Simulation summary

* Fe<sub>2</sub>CaSi<sub>2</sub> [No. 139], at 2 GPa: PBEsol total magnetic moment per atom 0.31 μB/atom
* HoB<sub>2</sub>C<sub>2</sub> [No. 127]: r2SCAN Fermi-level DOS projected onto Ho 5d orbitals (per eV per Ho atom) 0.48, Fermi-level DOS projected onto B 2p orbitals (per eV per B atom) 0.094, Fermi-level DOS projected onto C 2p orbitals (per eV per C atom) 0.063
* Rb3CdB5O10 [P21/c]: r2SCAN + spin-orbit coupling SOC-induced valence-band spin splitting 0.00 meV, VB spin-splitting coefficient α 0.00 eV Å, conduction-band spin splitting 0.00 meV, conduction band spin splitting parameter α<sub>c</sub> 0.00 eV Å
* SrIn4Sn4 [P42/nmc]: r2SCAN average net Bader charge per Sr atom 1.43 e, average net Bader charge per In atom -0.13 e, average net Bader charge per Sn atom -0.23 e
* LiCrVP<sub>2</sub>O<sub>8</sub>F<sub>2</sub> [No. 1]: r2SCAN+U Li-site V<sub>zz</sub> -0.10 ×10²¹ V/m², EFG asymmetry parameter η at the Li site 0.28, magnitude of C<sub>Q</sub>(Li) 0.096 MHz, highest Li NQR frequency 0.049 MHz, Cr-site V<sub>zz</sub> 5.04 ×10²¹ V/m², EFG asymmetry parameter η at the Cr site 0.10
* BaIn2Ga2 [I4/mmm], at 6 GPa: AM05 cell volume per atom 22.9 A^3/atom
* Cr<sub>2</sub>F<sub>5</sub> [No. 15]: r2SCAN incompressibility 48 GPa
* ScZr2Al [P4/mmm]: SevenNet-l3i5 (machine-learned potential) lowest zone-centre optic mode frequency (negative when imaginary) 122.2 1/cm
* Mg2ScSbO6 [R3]: r2SCAN maximum longitudinal piezoelectric coefficient e<sub>33</sub>* 0.19 C/m², longitudinal piezoelectric d constant maximised over direction 1.1 pC/N, largest shear piezoelectric strain coefficient 2.7 pC/N, magnitude of the hydrostatic piezoelectric coefficient d<sub>h</sub> 1.3 pC/N, piezoelectric voltage constant g<sub>33</sub> maximized over crystal orientation 10.9 mV m/N, largest electromechanical coupling k_t² 0.1 %
* PdGa(110)/La<sub>2</sub>SiO<sub>5</sub>(100) interface: r2SCAN+rVV10 shortest nearest-neighbour distance across the interface 1.93 Å, interfacial dipole 2.30 eV
* B2 InRh, (111)-oriented surface, outermost layer half a layer of Rh, subsurface In: r2SCAN isotropic part of the surface stress tensor (positive for tension) 2.5 N/m
* ZrAuAl [P63/mmc], -3% uniaxial strain along [11-20]: PBEsol (remark: without LO-TO splitting) maximum zone-center phonon frequency (no LO-TO splitting) 345 1/cm
* AlInHf<sub>4</sub>C<sub>2</sub> [No. 187]: r2SCAN real part of the dielectric constant at a wavelength of 633 nm 5.0, ε<sub>2</sub> at 633 nm 18
* SnHgCuAgTe<sub>4</sub> [No. 82]: r2SCAN+rVV10 Pugh's ratio B/G 2.98, longitudinal wave speed c<sub>L</sub> 3.25 km/s, S-wave velocity V<sub>S</sub> 1.56 km/s, Debye velocity 1.76 km/s, T<sub>Debye</sub> 166 K, minimum phonon thermal conductivity 0.36 W m⁻¹ K⁻¹
* SnCuLa [No. 194]: r2SCAN number of electrons in occupied 5d states per La atom 2.0, DOS-weighted average of E − E<sub>F</sub> over occupied La 5d states -2.31 eV, number of electrons in occupied 4f states per La atom 0.2, DOS-weighted average of E − E<sub>F</sub> over occupied La 4f states -1.56 eV, number of electrons in occupied 3d states per Cu atom 9.7, DOS-weighted average of E − E<sub>F</sub> over occupied Cu 3d states -3.09 eV
* InBSb<sub>2</sub> [No. 115], +2% uniaxial strain parallel to [100]: r2SCAN lowest zone-centre optic mode frequency (negative when imaginary) 28.55 1/cm
* Ga<sub>2</sub>IClBr<sub>4</sub> [No. 1]: TASK hole effective mass m<sub>h</sub>* harmonically averaged over directions 1.331 m_0
* ZrHf<sub>3</sub>N<sub>4</sub> [No. 123]: HSE06 (remark: without LO-TO splitting) maximum zone-center phonon frequency (no LO-TO splitting) 529 1/cm
* In<sub>3</sub>MnMg<sub>2</sub>S<sub>8</sub> [No. 12], 300 K: r2SCAN lattice thermal conductivity (k<sub>L</sub>) 4.3 W m⁻¹ K⁻¹, isotopically pure lattice thermal conductivity 4.3 W m⁻¹ K⁻¹, polycrystalline lattice thermal conductivity (100 nm grain size) 2.4 W m⁻¹ K⁻¹, lattice contribution to the thermal diffusivity 2.5 mm²/s, C<sub>V</sub>/V 1.73 MJ/(m³ K), heat-capacity-weighted anharmonic phonon linewidth as a percentage of frequency 2.2
* RuMnSe<sub>2</sub> [No. 115]: LDA density of states within about 0.2 eV of the Fermi energy 0.561 states/eV per atom, Fermi-surface average of v<sub>F</sub> 3.253 10⁵ m/s, spin polarization P close to the Fermi level -6.07 %, largest atomic spin magnetic moment 2.682 μB
* Ru<sub>2</sub>SrO<sub>8</sub> [No. 148]: HSE06 largest sphere-integrated Ru moment magnitude 0.39 μB
* Ti3C2Ge [P63/mmc], -0.8% biaxial strain in the (0001) plane: r2SCAN+SOC density of states within about 0.4 eV of the Fermi energy 0.308 states/eV per atom, E(ε) − E(0) 2.140 meV atom⁻¹, average in-plane stress (σ<sub>xx</sub> + σ<sub>yy</sub>)/2 (tensile > 0) -3.461 GPa
* Bi<sub>4</sub>PbTe<sub>7</sub> [No. 164]: r2SCAN+rVV10 Pugh's ratio B/G 1.61, longitudinal wave speed c<sub>L</sub> 2.73 km/s, S-wave velocity V<sub>S</sub> 1.59 km/s, Debye velocity 1.76 km/s, T<sub>Debye</sub> 161 K, minimum phonon thermal conductivity 0.31 W m⁻¹ K⁻¹
* pyrochlore Sn<sub>2</sub>La<sub>2</sub>O<sub>7</sub>: r2SCAN+rVV10 theoretical density 6.80 g/cm3, energy relative to competing phases -120 meV atom⁻¹, atomization energy per atom 6.10 eV atom⁻¹